Computed values

| Formula | Symmetry | Method | Remark | Result |
|---|---|---|---|---|
| YMn2Al2C | No. 123 | PET-OMat-S (machine-learned potential) | - | unit-cell volume 85.51 Å³; number of atoms in the cell 6; volume per atom 14.25 Å³ |
| 2H-MoSSe | - | r2SCAN+D3(BJ) | - | unit-cell volume (6 atoms) 114.5 Å³ |
| Heusler MnPd2Ge | Fm-3m | r2SCAN+rVV10 | - | unit-cell volume 233.8 Å³; number of atoms in the cell 16; volume per atom 14.61 Å³ |
| CaNiO2 | No. 166 | r2SCAN+U | - | unit-cell volume (hexagonal axes, 12 atoms) 133.6 Å³; volume per atom 11.13 Å³ |
| ordered AlAs0.5Sb0.5 | No. 115 | WC | - | unit-cell volume (4 atoms) 103.6 Å³; volume per atom 25.90 Å³ |
| Au3Ag2BiIn2 | No. 69 | PET-OMat-S (machine-learned potential) | - | unit-cell volume (Z = 8) 1352 Å³ |
| chalcopyrite AgGaS2 | I-42d | PET-MAD-S 1.6 (machine-learned potential) | - | unit-cell volume 344.7 Å³; number of atoms in the cell 16; volume per atom 21.55 Å³ |
| Te17Se12 | No. 1 | r2SCAN+rVV10 | - | unit-cell volume 1010 Å³; number of formula units Z 1 |
| CoCuSi2 | No. 26 | PBEsol | - | unit-cell volume (8 atoms) 97.46 Å³ |
| RbBaTa2S6 | No. 164 | r2SCAN | - | unit-cell volume (Z = 2) 495.2 Å³; volume per atom 24.76 Å³ |
| TiW3Al2C2 | P3m1 | PET-OMat-S (machine-learned potential) | - | unit-cell volume (Z = 1) 108.0 Å³ |
| MgCd3Se4 | No. 38 | MACE-MPA-0+D3(BJ) (machine-learned potential) | - | unit-cell volume 451.0 Å³; number of formula units Z 2 |
| GeSb2SeTe3 | No. 160 | rev-vdW-DF2 | - | unit-cell volume (hexagonal axes, 21 atoms) 624.7 Å³ |
| Ca7MgZr12O32 | Cm | r2SCAN | - | unit-cell volume (Z = 2) 1472 Å³ |
| ferroelectric LiTaO3 | - | r2SCAN | - | unit-cell volume (hexagonal axes) 315.7 Å³; number of formula units Z 6 |
| BVSi2 | No. 160 | PBEsol | - | unit-cell volume (hexagonal axes, 12 atoms) 146.9 Å³; volume per atom 12.24 Å³ |
| SbSBr | No. 62 | PBE+D3(BJ) | - | unit-cell volume (Z = 4) 312.6 Å³ |
| KPt2Ge2 | I4/mmm | r2SCAN | - | unit-cell volume (Z = 2) 225.7 Å³ |
| MoSi2-type FeAl2 | I4/mmm | r2SCAN | - | unit-cell volume 75.90 Å³; number of formula units Z 2 |
| Mg5Au2 | No. 72 | r2SCAN | - | unit-cell volume (28 atoms) 544.3 Å³; volume per atom 19.44 Å³ |
| In2GaAlP3Bi | No. 8 | MACE-MPA-0 (machine-learned potential) | - | unit-cell volume (16 atoms) 423.3 Å³ |
| Mg2BiPO6 | No. 63 | PBEsol | - | unit-cell volume 491.9 Å³; number of formula units Z 4; volume per atom 12.30 Å³ |
| MnFe2Pt9 | No. 123 | MACE-MPA-0 (machine-learned potential) | not the ground state | unit-cell volume 180.7 Å³; number of atoms in the cell 12 |
| InGa3P2As2 | Cm | r2SCAN | - | unit-cell volume 728.9 Å³; number of formula units Z 4; volume per atom 22.78 Å³ |
| WSTe | No. 44 | r2SCAN+D3(BJ) | - | unit-cell volume 521.5 Å³; number of formula units Z 8; volume per atom 21.73 Å³ |
| Ta3RuC3 | No. 123 | r2SCAN | - | unit-cell volume 81.62 Å³; number of atoms in the cell 7 |
| Ti3Bi | No. 63 | r2SCAN | - | unit-cell volume (16 atoms) 301.0 Å³; volume per atom 18.81 Å³ |
| Y2CBr2 | No. 166 | r2SCAN+D3(BJ)-ATM | - | unit-cell volume (hexagonal axes) 357.1 Å³; number of formula units Z 3 |
| Ba2Bi2CuMgF14 | C2/c | r2SCAN | - | unit-cell volume (80 atoms) 1213 Å³ |
| Sr3SSe2 | No. 71 | r2SCAN | - | unit-cell volume (12 atoms) 357.1 Å³; volume per atom 29.76 Å³ |
| Ni6Co8AlRu | No. 139 | PBEsol | - | unit-cell volume (32 atoms) 341.6 Å³ |
| Ba4Zr3TiS12 | No. 14 | r2SCAN+rVV10 | - | unit-cell volume 968.8 Å³; number of formula units Z 2; volume per atom 24.22 Å³ |